PET-MAD-S 1.6+D3(BJ) (machine-learned potential) gives orthorhombic YLaO3 a volume of the unit cell (Z = 4) of 302.4 Å³.

HSE06+D3 predicts that RhSeI [P21/m] has a unit cell volume of 154.5 Å³ and a number of formula units Z of 2.

OFR2 predicts that GaRhLa2 [Amm2] has a volume of the conventional unit cell (Z = 2) of 197.7 Å³.

HSE06 gives Ag2CaSiS3Se [P1] a cell volume V of 182.3 Å³ and a number of formula units Z of 1.

PBEsol predicts that PdTi5 [Cmmm] has a volume of the unit cell (Z = 2) of 191.5 Å³.

r2SCAN+rVV10 predicts that RuSi2 [Cmce] has a unit-cell volume of 665.3 Å³, a number of atoms in the cell of 48 and a volume per atom of 13.86 Å³.

PBE gives AlGa2 [I4/mmm] a unit cell volume (Z = 2) of 107.5 Å³ and a volume per atom of 17.92 Å³.

PBEsol gives NbTaSi2P2 [P4mm] a unit-cell volume of 88.95 Å³ and a number of formula units Z of 1.

HSE12 gives Bi2Au3Na2Rb [R-3m] a cell volume V (hexagonal axes, 24 atoms) of 687.8 Å³.

PET-OMat-S (machine-learned potential) gives ZnHf2 [I4/mmm] a unit cell volume of 118.5 Å³ and a number of formula units Z of 2.

optPBE-vdW predicts that NiCoIr10 [I4/mmm] has a volume of the unit cell (24 atoms) of 339.7 Å³.

r2SCAN+rVV10 predicts that SnCu8 [I4/mmm] has a unit-cell volume (18 atoms) of 223.6 Å³ and a volume per atom of 12.42 Å³.